First-principles data

| Compound | Space group | Theory | Result |
|---|---|---|---|
| InAlSe3 | R3c | PET-OMat-S+D3(BJ) (machine-learned potential) | unit cell volume (hexagonal axes, Z = 6) 682.0 Å³; volume per atom 22.73 Å³ |
| BaSrCa2Bi2S | Fmm2 | PBEsol | unit cell volume 956.5 Å³; number of formula units Z 4 |
| Cd2Mg5S7 | R3m | MACE-MPA-0+D3(BJ) (machine-learned potential) | unit cell volume (hexagonal axes, 42 atoms) 974.4 Å³ |
| PdGeTe4 | P2/m | rev-vdW-DF2 | unit cell volume (Z = 1) 155.7 Å³; volume per atom 25.95 Å³ |
| tin oxide (SnO2) | P3_121 | PBEsol | unit cell volume 149.8 Å³; number of formula units Z 3 |
| Fe3GeAl2 | P4/mmm | LDA | unit cell volume 67.08 Å³; number of formula units Z 1 |
| GeSnSSe | R-3m | HSE06 | unit cell volume (hexagonal axes) 559.2 Å³; number of formula units Z 6; volume per atom 23.30 Å³ |
| intermetallic Ta5W | P4/mmm | MACE-MPA-0 (machine-learned potential) | unit cell volume (6 atoms) 107.4 Å³ |